Computed values

[r2SCAN+U] tetragonal FeSr2O3Cl (P4/nmm), 300 K: median mean free path Λ of thermal energy carriers = 18 nm, median speed of heat-carrying phonons = 2.7 km s⁻¹, median τph (heat carriers) = 6.7 ps
[DFT (r2SCAN)] stannite SnMnCu2Se4, 300 K: median mean free path Λ of thermal energy carriers = 150 nm, median speed of heat-carrying phonons = 2.1 km s⁻¹, median τph (heat carriers) = 69 ps
[DFT (r2SCAN)] monoclinic Al2O3 (C2/m), 600 K: median mean free path Λ of thermal energy carriers = 39 nm, median speed of heat-carrying phonons = 5.7 km s⁻¹, median τph (heat carriers) = 6.4 ps
[r2SCAN+rVV10] monoclinic Mg2P2Se6 (C2/m), 300 K: median mean free path Λ of thermal energy carriers = 63 nm, median speed of heat-carrying phonons = 2.5 km s⁻¹, median τph (heat carriers) = 22 ps
[DFT (r2SCAN)] monoclinic PdNdKO3 (C2/m), 300 K: median mean free path Λ of thermal energy carriers = 35 nm, median speed of heat-carrying phonons = 3.0 km s⁻¹, median τph (heat carriers) = 11 ps
[DFT (r2SCAN)] trigonal RhAlBiO6 (P-31c), 600 K: median mean free path Λ of thermal energy carriers = 31 nm, median speed of heat-carrying phonons = 3.2 km s⁻¹, median τph (heat carriers) = 9.0 ps
[r2SCAN+rVV10] monoclinic Ga2TeS2 (Cc), 300 K: median mean free path Λ of thermal energy carriers = 82 nm, median speed of heat-carrying phonons = 2.0 km s⁻¹, median τph (heat carriers) = 39 ps
[DFT (r2SCAN)] cubic Sn2Co21B6 (Fm-3m), 300 K: median mean free path Λ of thermal energy carriers = 28 nm, median speed of heat-carrying phonons = 2.9 km s⁻¹, median τph (heat carriers) = 9.4 ps